{"formula": "Ga2In2PAs3", "sg": "Pmm2", "xc": "DFT (r2SCAN)", "unit cell volume [Å³]": 198.7, "number of formula units Z": 1, "volume per atom [Å³]": 24.84}
{"formula": "yttrium cobalt germanide (YCo2Ge2)", "sg": "I4/mmm", "xc": "DFT (PBEsol)", "unit cell volume (10 atoms) [Å³]": 153.1}
{"formula": "barium manganese zinc phosphide (BaMnZnP2)", "sg": "P42/mmc", "xc": "DFT (r2SCAN)", "volume of the unit cell [Å³]": 213.2, "number of atoms in the cell": 10, "volume per atom [Å³]": 21.32}
{"formula": "Ruddlesden-Popper Sr2SnO4", "sg": "I4/mmm", "xc": "PET-OMAD-S (machine-learned potential)", "volume of the conventional unit cell [Å³]": 206.1, "number of atoms in the cell": 14}
{"formula": "Li2VMoO4", "sg": "P-1", "xc": "DFT (r2SCAN)", "unit cell volume [Å³]": 68.96, "number of atoms in the cell": 8}
{"formula": "C9H14Br4", "sg": "P-1", "xc": "r²SCAN+rVV10", "unit cell volume [Å³]": 584.3, "number of atoms in the cell": 54, "volume per atom [Å³]": 10.82}
{"formula": "CoPt2Ni8 intermetallic", "sg": "C2/m", "xc": "DFT (PBEsol)", "unit-cell volume [Å³]": 249.6, "number of formula units Z": 2}
{"formula": "Ca4PCl5", "sg": "C2/m", "xc": "r²SCAN+rVV10", "volume of the unit cell [Å³]": 535.4, "number of formula units Z": 2}